Calculated properties

* Cr [Im-3m]: r²SCAN, at 300 K with vibrations conventional cell volume (2 atoms) 26.32 Å³
* In2Al5As4Bi3 [R3m]: PET-OMat-S (machine-learned potential) conventional cell volume (hexagonal axes) 1226 Å³, number of atoms in the cell 42
* BaFe2O3(OH)2·9H2O [P-1]: r²SCAN+rVV10 conventional cell volume 649.0 Å³, number of formula units Z 2
* Hf2ZrIrAg2Al3 [Amm2]: r2SCAN conventional cell volume (Z = 2) 324.2 Å³, volume per atom 18.01 Å³
* Li2ScNpO6 [R3]: r2SCAN conventional cell volume (hexagonal axes, Z = 3) 339.9 Å³, volume per atom 11.33 Å³
* Ta3Ag2 [Fmmm]: SevenNet-l3i5 (machine-learned potential) conventional cell volume (Z = 4) 364.4 Å³
* Ag5PS4I2 [Amm2]: r²SCAN+D3(BJ) conventional cell volume (24 atoms) 566.5 Å³
* Cs2FBr [P4/mmm]: SCAN conventional cell volume 126.2 Å³, number of atoms in the cell 4
* ZrTiC2 [P4/mmm]: WC conventional cell volume 46.17 Å³, number of formula units Z 1
* Mn2FeGe5 [P-4n2]: r2SCAN conventional cell volume (Z = 4) 463.0 Å³, volume per atom 14.47 Å³
* Mg3Sc3Pt2 [P-62m]: PET-OMat-S (machine-learned potential) conventional cell volume (8 atoms) 165.0 Å³, volume per atom 20.63 Å³
* AgCdInPo3 [Cm]: r²SCAN+rVV10 conventional cell volume (12 atoms) 444.6 Å³
* BaAlSn [P-6m2]: r2SCAN conventional cell volume 97.53 Å³, number of formula units Z 1, volume per atom 32.51 Å³
* ε-Ti2N [P42/mnm]: HSE06 conventional cell volume 72.41 Å³, number of atoms in the cell 6, volume per atom 12.07 Å³
* CuAl5 [P-1]: EAM (force field) conventional cell volume (Z = 1) 95.17 Å³, volume per atom 15.86 Å³
* Cs5Cl4 [C2/m]: PBE conventional cell volume 1831 Å³, number of formula units Z 4
* NH4HPI3 [P-1]: r2SCAN conventional cell volume 456.6 Å³, number of atoms in the cell 20
* NaMgAs [P-6m2]: PET-MAD-S 1.6 (machine-learned potential) conventional cell volume 77.52 Å³, number of formula units Z 1, volume per atom 25.84 Å³
* CdTe (cadmium(II) telluride): r²SCAN+rVV10 conventional cell volume (8 atoms) 278.6 Å³
* Sn3GeO8 [R-3]: PBEsol conventional cell volume (hexagonal axes) 378.9 Å³, number of atoms in the cell 36, volume per atom 10.53 Å³
* HfPtSn [F-43m]: r2SCAN conventional cell volume (12 atoms) 254.9 Å³
* Sr2Ir3PtGa4 [P-4m2]: r2SCAN conventional cell volume 190.7 Å³, number of atoms in the cell 10, volume per atom 19.07 Å³
* C5H9Cl4FeN2 [P21]: r²SCAN+rVV10 conventional cell volume (Z = 2) 547.3 Å³
* Al4P3N [Pm-3m]: TM conventional cell volume (8 atoms) 112.5 Å³